Crystal, Space group, Case, Theory, Remark, Spin polarization near EF [%]
ZrCrAu8, P4/m, -, PBEsol, doubtful, 41.77
MnPt2Zn8, Immm, "(001) surface, 10.5 Å film", HISS, not the ground state; doubtful, -17.56